Simulation summary

According to RPBE, the (100) surface of rock-salt ZrC [Fm-3m] (slab: large) has an adsorption energy of OH by RPBE of 0.15 eV, an adsorption energy of F by RPBE of -0.60 eV and an adsorption energy of OH less that of F by RPBE of 0.75 eV.